DFT results

formula, space group, case, functional, remark, result
ordered Ge0.4375Si0.5625, P1, -, r2SCAN shifted to the HSE06 gap, -, calculated absorption onset energy minus bandgap 1.22 eV; direct absorption onset at α = 10 μm⁻¹ 2.71 eV; direct contribution to the absorption coefficient at 589 nm 0.60 per μm; photovoltaic efficiency limit of a 0.5 μm film from direct optical transitions 10.4 %
SrHgGeS4, Ama2, -, DFT-HSE06, -, calculated minimum direct band gap 2.91 eV; calculated E_g^SOC 2.88 eV; calculated direct band gap with SOC 2.88 eV
ordered Sc3.5In1.5N, Cmmm, -, DFT-r2SCAN, -, avg. Bader charge (Sc) 1.45 e; avg. Bader charge (In) -2.01 e; avg. Bader charge (N) -2.07 e
Al2ZrSn4O13 (001), P2/m, -, DFT-r2SCAN, may be polar, surface energy γ 1.22 J/m^2
amorphous Sb23Se51S26, -, -, r2SCAN+rVV10, a learned potential made the glass; this method failed its lab check; its conductivities tend to be low, Allen–Feldman thermal conductivity κ_AF at T = 100 K 0.131 W/(m·K); Allen–Feldman thermal conductivity κ_AF at T = 150 K 0.137 W/(m·K); Allen–Feldman thermal conductivity κ_AF at T = 200 K 0.140 W/(m·K); Allen–Feldman thermal conductivity κ_AF at T = 250 K 0.141 W/(m·K); Allen–Feldman thermal conductivity κ_AF at T = 400 K 0.143 W/(m·K); Allen–Feldman thermal conductivity κ_AF at T = 500 K 0.143 W/(m·K)
gadolinium ruthenate, Fd-3m, -, DFT-r2SCAN, -, shortest Ru–O distance 2.00 Å; shortest Gd–O distance 2.22 Å
Y2Cu2O5, Pnma, -, DFT-r2SCAN, -, Pugh's ductility index (B/G) 2.25; P-wave velocity V_P 6.03 km/s; transverse speed of sound 3.19 km/s; mean sound speed 3.56 km/s; characteristic Debye temperature Θ 443 K; lower limit of lattice thermal conductivity 1.2 W/(m·K)
Sr2Pd6Ge, Fm-3m, -, DFT-r2SCAN, -, ε_2^inter(3 eV) 9.8; ε_2^inter(5 eV) 5.2
Zn3BeS4, I-42m, temperature: 300, DFT-HSE06, -, "largest eigenvalue of the κ_l tensor at 300 K (HSE06 + BTE) 19.65 W/(m·K); orientation-averaged phonon thermal conductivity at 300 K excluding phonon-isotope scattering (BTE with the HSE06 hybrid functional) 19.80 W/(m·K); 4-phonon scattering normalised by total scattering for heat-transporting modes at 300 K (phonon Boltzmann equation, HSE06 hybrid DFT) 9.2 %; thermal-conductivity-weighted median phonon mean free path at 300 K from HSE06 BTE calculations 231.1 nm; κ_L along a at 300 K (HSE06, BTE) 18.10 W/(m·K); BTE-calculated LTC along the b axis at 300 K using HSE06 18.10 W/(m·K)"
Pd3Sb, I4/mmm, -, DFT-r2SCAN, -, formation energy from the elements -0.38 eV/atom
C10H10F6IN2P, C2/m, -1% biaxial strain in the (100) plane, CAM-B3LYP, -, calculated E_g 7.79 eV
ordered Ga1.5Al0.5O3, P-1, "V_{O} defect, 2i Wyckoff site with reduced coordinates (0.23, 0.33, 0.39)", DFT-HSE06, further charges may be stable, (0/+2) defect level above the top of the valence band 2.87 eV; (0/+2) defect level below the bottom of the conduction band 1.76 eV
SrCa2V2O8, R-3, -, DFT-r2SCAN, -, 1D u_rms(Sr) at 0 K 0.049 Å; 1D u_rms(Ca) at 0 K 0.050 Å; 1D u_rms(V) at 0 K 0.039 Å; 1D u_rms(O) at 0 K 0.063 Å
α-germanium(II) selenide, Pnma, -, "the study of doping limits (r2SCAN+rVV10, against HSE06's band edges)", -, n-type doping limit below the CBM 0.46 eV
La10Ga3Te3, P-62m, -, DFT-r2SCAN, -, electronic density of states N(E_F) with SO coupling 0.86 per eV per atom
yttrium molybdate, Pba2, negative charge carriers (e⁻), r2SCAN with spin–orbit coupling, -, Seebeck coefficient S at T = 600 K and doping concentration 1e+18 cm⁻³ -673 μV/K; Seebeck coefficient S at T = 600 K and doping concentration 1e+19 cm⁻³ -474 μV/K; Seebeck coefficient S at T = 600 K and doping concentration 1e+20 cm⁻³ -277 μV/K; Seebeck coefficient S at T = 600 K and doping concentration 1e+21 cm⁻³ -90 μV/K
VMoF6, P4/mmm, -, DFT-r2SCAN, doubtful: two programs disagree under PBEsol, density of states within about 0.4 eV of the Fermi energy 0.433 states/eV per atom; spin polarization near E_F 100 %
CoAuSe2, R-3m, -, HSE06 with spin–orbit coupling, -, relaxation-time-normalized electrical conductivity of the undoped crystal parallel to the a axis at 300 K 0.0024 ×10¹⁸ per Ω m s; relaxation-time-normalized electrical conductivity of the undoped crystal parallel to the a axis at 600 K 0.21 ×10¹⁸ per Ω m s; relaxation-time-normalized electrical conductivity of the undoped crystal parallel to the a axis at 900 K 1.2 ×10¹⁸ per Ω m s; c-axis electrical conductivity per relaxation time σ/τ of the undoped material at 300 K 0.0023 ×10¹⁸ per Ω m s; c-axis electrical conductivity per relaxation time σ/τ of the undoped material at 600 K 0.20 ×10¹⁸ per Ω m s; c-axis electrical conductivity per relaxation time σ/τ of the undoped material at 900 K 1.1 ×10¹⁸ per Ω m s
BaScCuSe3, Cmcm, -1.5% axial strain in the [100] direction, DFT-r2SCAN, -, "hole effective mass (harmonic mean over directions) 0.463 m_0; energy difference ΔE with respect to the unstrained lattice 1.694 meV per atom; uniaxial stress (+ tensile, − compressive) -1.491 GPa"
rock-salt SnS, Fm-3m, holes, r2SCAN with spin–orbit coupling, "The undoped crystal's own electrons and holes change the coefficient by 10 μV/K or more up to 10¹⁹ per cm³ at 300 K, up to 10²⁰ at 600 K and up to 10²⁰ at 900 K, and the second set's often at heavier doping and lower temperature too. Those values, of which some even have their sign reversed, hang on the gap, and on giving electrons and holes the same relaxation time. r2SCAN usually makes a gap too narrow. HSE06 gives these bands a gap of 0.15 eV", Seebeck coefficient S at T = 300 K and doping concentration 1e+18 cm⁻³ 56 μV/K; Seebeck coefficient S at T = 300 K and doping concentration 1e+19 cm⁻³ 234 μV/K; Seebeck coefficient S at T = 300 K and doping concentration 1e+20 cm⁻³ 82 μV/K; Seebeck coefficient S at T = 300 K and doping concentration 1e+21 cm⁻³ 36 μV/K
La2BiInO7, Imma, electrons, r2SCAN with spin–orbit coupling, -, Seebeck coefficient S at T = 900 K and doping concentration 1e+18 cm⁻³ -539 μV/K; Seebeck coefficient S at T = 900 K and doping concentration 1e+19 cm⁻³ -343 μV/K; Seebeck coefficient S at T = 900 K and doping concentration 1e+20 cm⁻³ -162 μV/K
Ca3GeO, Imma, +2% axial strain along [100] at fixed cross-section, DFT-r2SCAN, -, "energy difference ΔE with respect to the unstrained lattice 3.407 meV per atom; uniaxial stress (+ tensile, − compressive) 2.565 GPa"
CaCu4Ga, Cmmm, -, DFT-r2SCAN, -, real part of the dielectric function at 633 nm -12; imaginary part of the dielectric constant at a wavelength of 633 nm 7.2
Sr2CaAu4Ga3, P-4m2, -, DFT-r2SCAN, -, ε_2^inter(3 eV) 6.8; ε_2^inter(5 eV) 5.1
NbNiPt2, Pmmn, -, r2SCAN+rVV10, doubtful: it includes the strain energy of another functional's geometry, formation energy from the elements -0.63 eV/atom
bismuthyl nitrate, Aem2, hole transport, r2SCAN with spin–orbit coupling, "The holes are so heavy that they may hop rather than move in bands, which the calculation assumes", Seebeck coefficient S at T = 300 K and doping concentration 1e+18 cm⁻³ 796 μV/K; Seebeck coefficient S at T = 300 K and doping concentration 1e+19 cm⁻³ 597 μV/K; Seebeck coefficient S at T = 300 K and doping concentration 1e+20 cm⁻³ 399 μV/K; Seebeck coefficient S at T = 300 K and doping concentration 1e+21 cm⁻³ 200 μV/K
spinel ZnGa2O4, Fd-3m, "B substituting for Zn, 1 in 8", r2SCAN+D3(BJ)-ATM, -, calculated largest E_g near the Fermi energy 3.169 eV; calculated E_gap (HOMO-LUMO) 0.000 eV
Ba7CoV6O21Cl4, Cmcm, -, r2SCAN+U, -, avg. Bader charge (Ba) 1.67 e; avg. Bader charge (Co) 1.43 e; avg. Bader charge (V) 2.26 e; avg. Bader charge (O) -1.12 e; avg. Bader charge (Cl) -0.80 e
Rb2Mg5As4, Cmcm, self-trapped hole, r2SCAN+rVV10, no self-trapped carrier was found, self-trapping energy E_ST 0.00 eV
Pm-3m YZn(100) on I-42m Cu2CdSnS4(001), -, -, r2SCAN+rVV10, this method failed a lab check: work of separation, ideal work of separation (W_sep) 3.44 J/m^2
manganese(II) selenite, Pnma, -, r2SCAN+U, -, stiffness matrix element C44 63.4 GPa; stiffness matrix element C55 42.5 GPa; stiffness matrix element C66 37.3 GPa
YScCu2O2Se2, P4mm, -, DFT-PBEsol, -, electron band mass 2.08 m_0